r2SCAN run on kagome Fe3Sn2 (R-3m), (10-11) surface, ending in Sn over Fe finished: Δz of surface Sn (positive away from the slab center) = 0.25 Å
r2SCAN run on LaMnSbO (P4/nmm, No. 129), (101) surface, outermost layer Sb, subsurface MnO finished: Δz of surface Sb (positive away from the slab center) = 0.15 Å
r2SCAN run on Sc4As3Se (Cmmm), (110) surface, ending in half a plane of AsSe over 2 Sc finished: Δz of surface As (positive away from the slab center) = -0.06 Å, Δz of surface Se (positive away from the slab center) = -0.04 Å
r2SCAN run on LaInWO6 (P-31c), (10-12) surface, ending in O over 2 O finished: Δz of surface O (positive away from the slab center) = 0.01 Å
r2SCAN run on YbCuGa3 (C2/m, No. 12), (010) surface, outermost layer YbCuGa3, subsurface YbCuGa3 finished: Δz of surface Cu (positive away from the slab center) = -0.01 Å, Δz of surface Yb (positive away from the slab center) = -0.12 Å
r2SCAN run on FeNiAl2 (P4/mmm, No. 123), (001) surface, outermost layer a half layer of Al, subsurface FeNi finished: Δz of surface Al (positive away from the slab center) = -0.12 Å
r2SCAN run on double perovskite Sr2CuOsO6, (112) surface, outermost layer a half layer of O, subsurface O finished: Δz of surface O (positive away from the slab center) = -0.17 Å
r2SCAN run on rhombohedral LaAlO3 (R-3c), (11-20) surface, ending in 2 O over O finished: Δz of surface O (positive away from the slab center) = -0.24 Å
r2SCAN run on GaGeO3 (P-31m, No. 162), (10-11) surface, outermost layer O, subsurface Ga finished: Δz of surface O (positive away from the slab center) = 0.07 Å
r2SCAN run on CaMg4Sn2 (P42/mnm), (100) surface, ending in half a plane of Ca over Mg finished: Δz of surface Ca (positive away from the slab center) = -0.48 Å
r2SCAN run on LaNiP (P6_3/mmc, No. 194), (0001) surface, outermost layer a half layer of La, subsurface NiP finished: Δz of surface La (positive away from the slab center) = -0.37 Å
r2SCAN+rVV10 run on SiTe2 (Ibam), (110) surface, ending in Te over Te and 2 Si finished: Δz of surface Te (positive away from the slab center) = -0.01 Å
r2SCAN run on Zr5AlPb3 (P6_3/mcm, No. 193), (0001) surface, outermost layer a half layer of Zr2Al, subsurface Zr3Pb3 finished: Δz of surface Zr (positive away from the slab center) = -0.27 Å, Δz of surface Al (positive away from the slab center) = -0.09 Å
r2SCAN run on Ti5C4N (Immm), (011) surface, ending in half a plane of N over Ti finished: Δz of surface N (positive away from the slab center) = -0.09 Å
r2SCAN run on ordered Hf0.25Zr0.75Ru (R-3m, No. 166), (10-11) surface, outermost layer a half layer of Zr, subsurface Ru, Zr, Ru and Hf finished: Δz of surface Zr (positive away from the slab center) = -0.19 Å
r2SCAN+rVV10 run on CsHg5Cl11 (C2/m, No. 12), (010) surface, outermost layer 2 Cl, subsurface 2 Hg finished: Δz of surface Cl (positive away from the slab center) = 0.00 Å